Calculated properties

At the MACE-MPA-0 (machine-learned potential) level, Co5Ag2 (space group C2/m) shows a conventional cell volume (Z = 2) of 184.1 Å³.
According to PBE+D3(BJ), VWSe2Te2 (space group No. 156) has a conventional cell volume of 129.7 Å³ and a number of formula units Z of 1.
According to r2SCAN+rVV10, TlCdZnCl5 (space group C2/c) has a conventional cell volume (Z = 4) of 856.3 Å³.
According to DFT-r2SCAN, Y3Nb6C8 (space group No. 162) has a conventional cell volume of 451.9 Å³, a number of formula units Z of 2 and a volume per atom of 13.29 Å³.
At the DFT-r2SCAN level, PbB2ZrS3O3 (space group No. 1) shows a conventional cell volume of 173.2 Å³ and a number of atoms in the cell of 10.
According to r2SCAN+rVV10, La3SI7 (space group No. 156) has a conventional cell volume of 489.2 Å³ and a number of formula units Z of 1.
According to DFT-PBEsol, MgHgS2 (space group R3m) has a conventional cell volume (hexagonal axes, 12 atoms) of 287.5 Å³.
According to SevenNet-0 (machine-learned potential), LaPtIrGe2 (space group No. 119) has a conventional cell volume (10 atoms) of 194.5 Å³.
According to r2SCAN+rVV10, KBa2AgO4 (space group No. 139) has a conventional cell volume (16 atoms) of 280.3 Å³ and a volume per atom of 17.52 Å³.
At the DFT-HSE06 level, Ra2BiTaO6 (space group No. 139) shows a conventional cell volume (Z = 4) of 651.2 Å³.
At the DFT-PBE level, GeBi2Te4 (space group No. 119) shows a conventional cell volume (Z = 2) of 484.3 Å³ and a volume per atom of 34.60 Å³.
According to MACE-MPA-0 (machine-learned potential), ZrPd2Cu (space group No. 139) has a conventional cell volume (8 atoms) of 127.7 Å³ and a volume per atom of 15.96 Å³.
At the DFT (LDA) level, orthorhombic tin(II) selenide (space group No. 62) shows a conventional cell volume (Z = 4) of 205.2 Å³.
According to DFT-r2SCAN, CaLaMn2Si2 (space group No. 99) has a conventional cell volume (Z = 1) of 128.6 Å³.
According to DFT-r2SCAN, MnGa2F6 (space group Pnma) has a conventional cell volume (36 atoms) of 521.3 Å³ and a volume per atom of 14.48 Å³.
According to DFT-HSE06, NaBi4Mg2O4F9 (space group No. 139) has a conventional cell volume of 526.0 Å³, a number of atoms in the cell of 40 and a volume per atom of 13.15 Å³.
At the DFT (LDA) level, MnAl6Si2 (space group No. 189) shows a conventional cell volume (9 atoms) of 132.2 Å³ and a volume per atom of 14.69 Å³.
At the DFT-r2SCAN level, InGaS2Se (space group No. 8) shows a conventional cell volume (Z = 2) of 252.3 Å³.
At the B3LYP level, B1 lead monoselenide shows a conventional cell volume of 249.4 Å³ and a number of atoms in the cell of 8.
According to HISS, InAl2NAs2 (space group No. 8) has a conventional cell volume of 228.2 Å³ and a number of formula units Z of 2.
According to DFT-r2SCAN, KNbS3 (space group No. 36) has a conventional cell volume (Z = 4) of 558.8 Å³.
According to DFT-r2SCAN, KAcN2H2 (space group No. 8) has a conventional cell volume (Z = 2) of 190.9 Å³.
At the DFT-r2SCAN level, RbLiNpO3 (space group No. 63) shows a conventional cell volume (24 atoms) of 390.5 Å³.
According to DFT-PBEsol, La3Al3Si (space group No. 44) has a conventional cell volume of 361.8 Å³ and a number of atoms in the cell of 14.